Simulation summary

When PdSn in Pnma is calculated with GGA-PBE, the unit cell volume is 159.7 Å³ and the number of formula units Z is 4.
We ran SevenNet-l3i5 (machine-learned potential) on tetragonal K₃SiH₇ in P4/mbm and found that its volume of the unit cell (22 atoms) is 353.8 Å³.
When orthorhombic Mg₂Au₅Al in Pbam is calculated with r²SCAN, the cell volume V is 272.0 Å³ and the number of atoms in the cell is 16.
When cubic Zn₃Ga₁₀As₄Te₁₂ in P4̄3n is calculated with r2SCAN+rVV10, the unit cell volume (58 atoms) is 1605 Å³.
When monoclinic Cu₃ZnTe₄ in Cm is calculated with r2SCAN+rVV10, the unit cell volume is 397.0 Å³, the number of formula units Z is 2 and the volume per atom is 24.81 Å³.
When orthorhombic CdCoGaO₄ in Pnma is calculated with PBE+U, the unit cell volume (28 atoms) is 285.6 Å³.
We ran HSEsol on Ba2Ir2CoRhB4 in C222 and found that its cell volume is 331.9 Å³ and its number of formula units Z is 2.
We ran PET-OMat-S (machine-learned potential) on rhombohedral IrNi₂Ge₄ in R3̄m and found that its volume of the conventional unit cell (hexagonal axes, Z = 3) is 325.6 Å³.
We ran GGA-PBEsol on Li3NbS4 in P-43m and found that its cell volume (Z = 1) is 220.1 Å³.
When monoclinic CdAsP in C2 is calculated with GGA-PBEsol, the cell volume is 246.6 Å³ and the number of formula units Z is 4.
We ran GGA-PBE on orthorhombic Fe₃CoPdAu in Amm2 and found that its volume of the conventional unit cell is 161.1 Å³ and its number of atoms in the cell is 12.
When elpasolite cesium silver bismuth chloride is calculated with r2SCAN+D3(BJ)-ATM, the unit cell volume (Z = 4) is 1246 Å³.
When tetragonal BaAl₄Sb₂O₁₂ in I4/m is calculated with r²SCAN, the conventional cell volume (Z = 4) is 857.3 Å³.
We ran r²SCAN on trigonal Hf₂SnO₆ in P3̄m1 and found that its unit-cell volume is 96.61 Å³ and its number of atoms in the cell is 9.
When tetragonal TiRuZnSn in I4̄m2 is calculated with LAK, the conventional cell volume is 131.7 Å³ and the number of atoms in the cell is 8.
We ran r²SCAN on KH in Fm-3m and found that its conventional cell volume (Z = 4) is 180.7 Å³.
When hexagonal gallium nitride (GaN) in P6₃/mmc is calculated with rVV10, the volume of the conventional unit cell (Z = 2) is 63.96 Å³.
When rhombohedral CsRb₂RuCl₆ in R3̄m is calculated with r2SCAN+rVV10, the unit cell volume (hexagonal axes, 60 atoms) is 2092 Å³ and the volume per atom is 34.87 Å³.
We ran GGA-PBEsol on tetragonal Cu₂HgCl₄ in I4̄2m and found that its unit cell volume is 325.9 Å³ and its number of formula units Z is 2.
We ran r²SCAN on cubic CeMgNi₄ in F4̄3m and found that its unit cell volume is 337.4 Å³ and its number of atoms in the cell is 24.
When RbNaWSe4 in P21/m is calculated with r2SCAN+rVV10, the unit cell volume (Z = 2) is 427.7 Å³ and the volume per atom is 30.55 Å³.
When orthorhombic GdPrNi₇P₄ in Pmn2₁ is calculated with PBE+U, the volume of the unit cell is 359.1 Å³ and the number of atoms in the cell is 26.
We ran MACE-MPA-0 (machine-learned potential) on Zr6GeBi2 in P-62c and found that its volume of the unit cell is 406.4 Å³ and its number of formula units Z is 2.
We ran r²SCAN on monoclinic Ra₂CaUO₆ in C2/m and found that its volume of the unit cell is 339.0 Å³, its number of formula units Z is 2 and its volume per atom is 16.95 Å³.
When Sc2ZnAl in Fm-3m is calculated with GGA-PBEsol, the unit-cell volume is 295.5 Å³, the number of formula units Z is 4 and the volume per atom is 18.47 Å³.
When cubic BaCaNiSbO₆ in F4̄3m is calculated with TM, the cell volume V is 490.4 Å³ and the number of formula units Z is 4.
We ran r²SCAN on monoclinic Mg₄IrBi in C2/c and found that its unit-cell volume (Z = 4) is 588.2 Å³.
We ran r2SCAN+rVV10 on Na2BaSnS4 in I-42m and found that its volume of the unit cell (Z = 2) is 417.8 Å³.
We ran GGA-PBE on tetragonal NaCuCl₂ in P4/mmm and found that its unit-cell volume (4 atoms) is 78.07 Å³.
When cubic Sr₂WReO₆ in Fm3̄m is calculated with CHGNet 0.3.0 (machine-learned potential), the unit cell volume (40 atoms) is 542.4 Å³.
We ran PET-MAD-S 1.6 (machine-learned potential) on rhombohedral Hf₂Zr₂CN₃ in R3̄m and found that its conventional cell volume (hexagonal axes, Z = 3) is 291.0 Å³.
We ran r²SCAN on tetragonal SrLa₃Ge₈ in P4̄m2 and found that its cell volume (12 atoms) is 293.4 Å³.